| formula | space group | case | method | result |
|---|---|---|---|---|
| Cu1 Hf5 Pb3 | P6₃/mcm | neutral Cu-site vacancy, μ_Cu at the Cu-rich limit | DFT (r2SCAN) | unrelaxed defect formation energy 0.88 eV; total moment difference (final − initial) 0.0 μB |
| Heusler Rh2MnGe | Fm-3m | neutral Ge vacancy, Ge-rich | DFT (r2SCAN) | unrelaxed defect formation energy 2.06 eV |
| spinel NiCo₂S₄ | - | neutral Co-site vacancy, μ_Co at the Co-rich limit | DFT (r2SCAN) | unrelaxed defect formation energy 3.14 eV |
| Y3ScCu4 | P4/mmm | neutral Y vacancy, site 2g at 0 0 0.26, Y-rich | DFT (r2SCAN) | unrelaxed defect formation energy 2.75 eV; total moment difference (final − initial) 0.0 μB |
| B2 C2 La1 | P4/mbm | neutral C-site vacancy, μ_C at the C-rich limit | DFT (r2SCAN) | unrelaxed defect formation energy 4.18 eV |
| Ba3 Ca1 O9 Ru2 | P-3m1 | neutral O-site vacancy, Wyckoff position 6i (0.18, 0.82, 0.69), O-rich limit | DFT (r2SCAN) | unrelaxed defect formation energy 4.37 eV |
| In3 Mg1 Sr1 | I-4m2 | neutral Sr-site vacancy, μ_Sr at the Sr-rich limit | DFT (r2SCAN) | unrelaxed defect formation energy 2.67 eV |
| Al1 La3 Ni1 S7 | P6₃ | neutral S-site vacancy, 6c position, (x, y, z) = (0.09, 0.22, 0.56), sulfur-rich environment | DFT (r2SCAN) | unrelaxed defect formation energy 3.23 eV; total moment difference (final − initial) 0.0 μB |
| zinc-blende GaP | - | neutral Ga-site vacancy, μ_Ga at the Ga-rich limit | DFT (r2SCAN) | unrelaxed defect formation energy 5.00 eV |
| CuPdP2O7 | C2/c | neutral Cu vacancy, Cu-rich | DFT (r2SCAN) | unrelaxed defect formation energy 4.86 eV; total moment difference (final − initial) 1 μB |
| CoSb2-type RhP₂ | - | neutral P-site vacancy, in the phosphorus-rich limit, 4e position at fractional coordinates 0.34, 0.62, 0.13 | DFT (r2SCAN) | unrelaxed defect formation energy 3.51 eV; total moment difference (final − initial) 0.8 μB |
| layered perovskite Sr2RuO4 | I4/mmm | neutral O vacancy, site 4c at 0 0.5 0, O-rich | DFT (r2SCAN) | unrelaxed defect formation energy 4.43 eV; total moment difference (final − initial) 0.9 μB |